Simulation summary

hexagonal scandium palladium aluminum germanide Sc3PdAl3Ge2 (space group P-62m, hexagonal) | r2SCAN | mean atoms-in-molecules (AIM) charge on Sc 1.50 e | mean atoms-in-molecules (AIM) charge on Pd -3.43 e | mean atoms-in-molecules (AIM) charge on Al 1.28 e | mean atoms-in-molecules (AIM) charge on Ge -2.46 e
orthorhombic magnesium gold germanide MgAu14Ge (space group Amm2, orthorhombic) | r2SCAN | mean atoms-in-molecules (AIM) charge on Mg 1.65 e | mean atoms-in-molecules (AIM) charge on Au -0.13 e | mean atoms-in-molecules (AIM) charge on Ge 0.24 e
orthorhombic sodium boride NaB15 (space group I2_12_12_1, orthorhombic) | r2SCAN | mean atoms-in-molecules (AIM) charge on Na 0.85 e | mean atoms-in-molecules (AIM) charge on B -0.06 e
orthorhombic Mn-Ni compound Mn3Ni5 (space group Cmmm, orthorhombic) | r2SCAN | mean atoms-in-molecules (AIM) charge on Mn 0.56 e | mean atoms-in-molecules (AIM) charge on Ni -0.34 e